DFT results

Formula & Symmetry & System & experiment & Functional & Remark & Result \\
\hline
Ba2 Mn4 O11 Y2 & Cmmm, No. 65 & - & - & r2SCAN+U & - & electron m* (∥ c) 0.58 m_0; electron m* (∥ b) 3.5 m_0; electron effective mass along the a axis 31 m_0 \\
Ba2Mg2SiGe & Pmc21 & - & - & PBEsol+SOC & doubtful: the gap is so narrow that the bands may be crossed or inverted & calculated E$_g$ 0.05 eV \\
Sc3SbO7 & C2221 & - & - & HSE06 & - & calculated E$_g$ 5.22 eV \\
Cu2Al6O5(BO3)4 & Cm & - & - & r²SCAN & - & second-order elastic constant C$_{11}$ 207 GPa; second-order elastic constant C$_{12}$ 60.7 GPa; second-order elastic constant C$_{13}$ 123 GPa; second-order elastic constant C$_{22}$ 292 GPa; second-order elastic constant C$_{23}$ 64.7 GPa; second-order elastic constant C$_{33}$ 212 GPa \\
Be1 H12 N6 Na4 & Fdd2, No. 43 & - & - & r²SCAN & - & electron DOS effective mass 0.49 m_0; electron effective density of states (Nc) at 300 K 8.5e+18 per cm³; energy difference between the first and second conduction bands 1.15 eV; hole effective mass m$_p$* 8.0 m_0; m$_h$* (DOS) 9.5 m_0; effective density of states in the valence band at 300 K 7.4e+20 per cm³ \\
ordered Cs$_{1.5}$K$_{0.5}$CuP & Pm, No. 6 & - & - & r2SCAN+rVV10 & - & electron m* (∥ b) 0.32 m_0; [101]-direction electron mass 0.44 m_0; effective mass m$_n$* for electrons 6° away from [10$\bar{1}$] 0.54 m_0 \\
Na2PbO3 & C2/m & - & Na2PbO3 (phase not stated): formation enthalpy = -1.48 eV/atom (298 K) & r²SCAN & - & ΔE$_f$ -1.49 eV/atom \\
F4 H2 Mn1 & Fddd, No. 70 & - & - & r2SCAN+U & - & distance to the convex hull 0.0 meV atom⁻¹; D$_{calc}$ 3.39 g/cm3 \\
BiAlO3 & R3m & electrons & - & HSE06 + spin-orbit coupling & - & thermoelectric power (TEP) at 300 K with doping of 1e+18 per cubic centimetre -472 uV/K; thermoelectric power (TEP) at 300 K with doping of 1e+19 per cubic centimetre -275 uV/K; thermoelectric power (TEP) at 300 K with doping of 1e+20 per cubic centimetre -103 uV/K; thermoelectric power (TEP) at 300 K with doping of 1e+21 per cubic centimetre -25 uV/K \\
C1 La2 & Cmce, No. 64 & - & - & r2SCAN+rVV10 & - & ħω_p (intraband, unscreened) 3.24 eV; lowest unscreened intraband plasma energy over electric-field directions 2.61 eV; first (lowest) plasmon energy 11.58 eV; opaque-surface solar absorptance α$_{sol}$ 52 %; visible light transmittance of a 10 nm film 28 %; energy width ΔE of the hyperbolic window 0.00 eV \\
LiAg2UCl8 & P2/m & - & - & HSE06 & - & calculated direct band gap 1.81 eV \\
Co1 Cr4 In1 Se8 & F$\bar{4}$3m, No. 216 & temp. 600 K & - & r²SCAN & metallic, and in good metals electrons carry most of the heat; the lattice part leaves out scattering by electrons, so may be too high & lattice thermal conductivity κ$_L$ 1.1 W m-1 K-1; isotope-pure lattice thermal conductivity (LTC) 1.1 W m-1 K-1; κ$_L$ at 100 nm grain size 0.95 W m-1 K-1; phonon thermal diffusivity 0.59 mm²/s; heat capacity at constant volume (C$_v$) 1.89 MJ/(m³ K); heat-capacity-weighted relative anharmonic linewidth (% of phonon frequency) 3.9 \\
Ca1 Ce2 K3 O6 & C2/m, No. 12 & - & - & r2SCAN+U & - & current spin polarisation P 100 % \\
Li1 Mg1 Pa1 S4 & Imma, No. 74 & - & - & r2SCAN shifted to the HSE06 gap & - & n$_a$(589 nm) 2.31; refractive index for 589 nm light polarised parallel to the b-axis 2.52; refractive index for 589 nm light polarised parallel to the c-axis 2.52 \\
kesterite-type Cu2ZnGeS4 & - & - & - & r²SCAN & - & rms vibrational amplitude of sulfur in the c direction at 298 K 0.090 angstrom; rms displacement of S perpendicular to c at 298 K 0.089 angstrom \\
Cd2ZnSe3 & Imm2 & Se on Cd's site, in the growth that favours it most & - & r2SCAN+rVV10 with HSE06 band edges & - & formation energy with the Fermi level at midgap 1.60 eV \\